Computed values

r²SCAN gives Ni<sub>3</sub>Rh<sub>3</sub>Pt<sub>2</sub> (Pmmm, no. 47) an energy above the hull (EAH) of 35 meV per atom, a cohesive energy per atom of 5.24 eV/atom, a N(E<sub>F</sub>) of 1.04 per eV per atom, a Sommerfeld constant without mass enhancement of 19.68 mJ/(mol K²), a crystallographic density D<sub>x</sub> of 13.77 g/cc and a ΔH<sub>f</sub> (incl. SOC) of -0.037 eV/atom.
r²SCAN gives Mg14GaBi (P-6m2) an energy above the hull (EAH) of 56 meV per atom, a cohesive energy per atom of 1.84 eV/atom, a N(E<sub>F</sub>) of 0.35 per eV per atom, a Sommerfeld constant without mass enhancement of 13.4 mJ/(mol K²), a crystallographic density D<sub>x</sub> of 2.86 g/cc and a ΔH<sub>f</sub> (incl. SOC) of -0.020 eV/atom.
r²SCAN gives Sr<sub>3</sub>PbF<sub>8</sub> (I4/mmm, no. 139) a Cv (T = 50 K) of 61 J/(mol K), a Cv (T = 100 K) of 160 J/(mol K), a Cv (T = 200 K) of 248 J/(mol K), a Cv (T = 298 K) of 274 J/(mol K), a Cv (T = 600 K) of 293 J/(mol K) and a Cv (T = 1000 K) of 296 J/(mol K).
r²SCAN predicts that TaCoAs (P-62m, no. 189) has an energy above the hull (EAH) of 146 meV per atom, a cohesive energy per atom of 5.48 eV/atom, a N(E<sub>F</sub>) of 0.70 per eV per atom, a Sommerfeld constant without mass enhancement of 4.95 mJ/(mol K²), a crystallographic density D<sub>x</sub> of 12.58 g/cc and a ΔH<sub>f</sub> (incl. SOC) of -0.291 eV/atom.
PBEsol+DMFT predicts that TiVO4 (Pmma) has a Sommerfeld constant of 107.64 mJ/(mol K²).
r²SCAN gives ScZr<sub>2</sub>Ga<sub>2</sub> (P4/mbm, no. 127) an energy above the hull (EAH) of 9 meV per atom, a cohesive energy per atom of 4.84 eV/atom, a N(E<sub>F</sub>) of 0.80 per eV per atom, a Sommerfeld constant without mass enhancement of 9.45 mJ/(mol K²) and a crystallographic density D<sub>x</sub> of 6.08 g/cc.
r²SCAN predicts that TiPd<sub>6</sub>Ag (P4/mmm, no. 123) has an energy above the hull (EAH) of 19 meV per atom, a cohesive energy per atom of 4.39 eV/atom, a N(E<sub>F</sub>) of 0.74 per eV per atom, a Sommerfeld constant without mass enhancement of 13.92 mJ/(mol K²) and a crystallographic density D<sub>x</sub> of 10.9 g/cc.
r²SCAN predicts that Zr<sub>2</sub>Au<sub>3</sub> (I4/mmm, no. 139) has an energy above the hull (EAH) of 64 meV per atom, a cohesive energy per atom of 4.92 eV/atom, a N(E<sub>F</sub>) of 0.62 per eV per atom, a Sommerfeld constant without mass enhancement of 7.25 mJ/(mol K²), a crystallographic density D<sub>x</sub> of 13.3 g/cc and a ΔH<sub>f</sub> (incl. SOC) of -0.619 eV/atom.